First-principles data

With PET-OMat-S (machine-learned potential), we obtain for tetragonal Rh$_3$Co$_5$ (I$\bar{4}$m2) a cell volume V (Z = 2) of 195.3 Å³.
With PET-OMat-S (machine-learned potential), we obtain for tetragonal Rb$_3$MnCl$_5$ (I4/mcm) a cell volume V (36 atoms) of 1189 Å³.
With DFT (r2SCAN), we obtain for tetragonal Mg$_2$PbSiSb$_4$ (I$\bar{4}$) a cell volume V (Z = 2) of 531.6 Å³.
With DFT (PBE), we obtain for CoNi3Ge2Si2 (Pm) a cell volume V (8 atoms) of 103.2 Å³.
Calculations on orthorhombic AgCu$_2$Al (Ama2) with DFT (PBEsol) yield a cell volume V of 215.5 Å³ and a number of atoms in the cell of 16.
With r2SCAN+rVV10, we obtain for monoclinic V$_3$Se$_5$ (P2$_1$/m) a cell volume V (Z = 4) of 655.7 Å³.
Calculations on 15R-ZnS (R3m) with MACE-MPA-0 (machine-learned potential) yield a cell volume V (hexagonal axes, 30 atoms) of 607.7 Å³ and a volume per atom of 20.26 Å³.
Calculations on orthorhombic BaInSi$_2$Ge (Imm2) with hybrid DFT (HSE06) yield a cell volume V of 244.5 Å³ and a number of atoms in the cell of 10.